DFT results

When ZrHfPd2 in Cmmm is calculated with r²SCAN+SOC, the cell volume V is 147.3 Å³ and the number of formula units Z is 2.

When monoclinic C7H5FN2S in P21/c is calculated with r²SCAN+rVV10, the conventional cell volume is 659.2 Å³ and the number of atoms in the cell is 64.

We ran r2SCAN on cubic Lu2NiZn in Fm-3m and found that its volume of the unit cell is 304.7 Å³ and its number of formula units Z is 4.

We ran r²SCAN+rVV10 on C2H6O2 in P212121 and found that its volume of the unit cell is 294.8 Å³, its number of formula units Z is 4 and its volume per atom is 7.370 Å³.

We ran HSE06 on trigonal CdZn3S3Te in P3m1 and found that its cell volume is 188.1 Å³ and its number of formula units Z is 1.

We ran PBEsol on monoclinic Y3InO6 in Pc and found that its unit cell volume (Z = 2) is 268.8 Å³.

When ScAlO3 in Pm-3m is calculated with r2SCAN, the cell volume V is 47.00 Å³ and the number of atoms in the cell is 5.

We ran PBEsol on monoclinic LiCuAlGaSe4 in C2 and found that its conventional cell volume is 353.8 Å³ and its number of atoms in the cell is 16.

We ran r²SCAN-L on In2GaAsPSb in P1 and found that its volume of the conventional unit cell (Z = 1) is 166.4 Å³ and its volume per atom is 27.74 Å³.

We ran PET-OMat-S (machine-learned potential) on rhombohedral ZnSe (zinc selenide) in R3m and found that its unit cell volume (hexagonal axes) is 567.5 Å³ and its number of atoms in the cell is 24.

When Cd2ZnTe3 in I-4m2 is calculated with MACE-MPA-0 (machine-learned potential), the conventional cell volume is 412.0 Å³, the number of formula units Z is 2 and the volume per atom is 34.34 Å³.

We ran TM on orthorhombic Sc3Hf2AlRh6 in Immm and found that its unit cell volume (Z = 2) is 387.6 Å³.

We ran PBE+D3(BJ) on trigonal HfTiSe2Te2 in P3m1 and found that its volume of the unit cell (6 atoms) is 148.1 Å³.

We ran r²SCAN+rVV10 on orthorhombic Cs2RbInSb2 in Ibam and found that its volume of the unit cell (Z = 4) is 1054 Å³.

We ran r²SCAN+rVV10 on orthorhombic Ba2Sb3 in Immm and found that its unit cell volume is 357.2 Å³ and its number of atoms in the cell is 10.

When rhombohedral La3Au3SbP2H3 in R3 is calculated with HSE06, the volume of the conventional unit cell (hexagonal axes, Z = 3) is 675.9 Å³.

When tetragonal Bi2ZnTiO6 (bismuth zinc titanate) in P4mm is calculated with HSE06+D3, the cell volume V (10 atoms) is 132.1 Å³.

When Li2AuIn in F-43m is calculated with HSE06, the volume of the unit cell (16 atoms) is 273.3 Å³ and the volume per atom is 17.08 Å³.

When Li2BaSnS4 in I-42m is calculated with r²SCAN+rVV10, the volume of the unit cell (16 atoms) is 377.1 Å³.

We ran r²SCAN+D3(BJ) on cubic AuAgZn2 in Fm-3m and found that its conventional cell volume (Z = 4) is 244.7 Å³ and its volume per atom is 15.29 Å³.

We ran r2SCAN on tetragonal HfTaAl6 in P4/mmm and found that its cell volume is 130.5 Å³ and its number of formula units Z is 1.

When monoclinic GaGeO2N in C2/m is calculated with r2SCAN, the cell volume (20 atoms) is 207.6 Å³.

We ran revTPSS on tetragonal PbAl2S4 in I422 and found that its unit cell volume (14 atoms) is 318.8 Å³ and its volume per atom is 22.77 Å³.

When Sr2SnTiO6 in Fm-3m is calculated with PET-OMat-S (machine-learned potential), the unit cell volume is 523.2 Å³, the number of atoms in the cell is 40 and the volume per atom is 13.08 Å³.

When IrRh3Al12 in Imm2 is calculated with PBEsol, the volume of the unit cell is 485.1 Å³ and the number of atoms in the cell is 32.

When orthorhombic ScGeNO2 in I212121 is calculated with HSE06, the volume of the unit cell is 202.6 Å³ and the number of formula units Z is 4.

We ran LDA on hexagonal CaHgO2 in P63/mmc and found that its cell volume (8 atoms) is 130.0 Å³ and its volume per atom is 16.25 Å³.

When Zn2SnO4 in I-42m is calculated with SevenNet-0+D3(BJ) (machine-learned potential), the cell volume V is 204.3 Å³, the number of formula units Z is 2 and the volume per atom is 14.59 Å³.

We ran PBEsol on Mg3ZnSi4O12 in C2 and found that its unit cell volume is 437.6 Å³ and its number of atoms in the cell is 40.

We ran r2SCAN on Hf11C8Cl6 in P3m1 and found that its unit cell volume (Z = 1) is 400.3 Å³.

We ran MS-B86bl on trigonal Pd9CdIn2 in P-3m1 and found that its volume of the conventional unit cell (12 atoms) is 190.4 Å³ and its volume per atom is 15.86 Å³.

When orthorhombic Na2S (sodium sulfide) in Pmm2 is calculated with r2SCAN, the volume of the conventional unit cell (18 atoms) is 416.5 Å³.